DFT results

Formula, Symmetry, Case, Functional, Result
orthorhombic MnScGaS4, Pnma, (201) face, r²SCAN, E_surf 0.65 J/m²
hexagonal CsRbS, P6_3/mmc, -, HSE, calculated E_gap 3.49 eV
monoclinic Na4H4TeS3, Cm, -, MACE-MPA-0+D3(BJ) (machine-learned potential), lowest optical phonon frequency at Γ (imaginary shown as negative) 15.95 cm-1
cubic Y4IrAl, F-43m, -, r²SCAN, color coordinate L* 77; color coordinate a* -3; b* -4; C* 5
monoclinic Tl2HfSe3, P2_1/m, -, r2SCAN+rVV10, formation energy per atom -1.03 eV per atom
orthorhombic Ge2ON2, Imm2, 300 K, r²SCAN, Λ_median of heat-carrying phonons 130 nm; median v_g of heat-carrying phonons 4.0 km/s; median lifetime of heat-carrying phonons 28 ps
hexagonal LaNiRh, P-6m2, -, r²SCAN, wavelength of the dip in R(λ) 480 nm; reflectance at the dip 55 %
cubic TiRu2In, Fm-3m, -, PET-OMat-S (machine-learned potential), Hill-averaged shear modulus G_H 65.85 GPa; isotropic Young's modulus in the Voigt–Reuss–Hill (VRH) scheme 176.7 GPa; c11 259.8 GPa; c12 148.9 GPa; c44 73.88 GPa; ν_H 0.342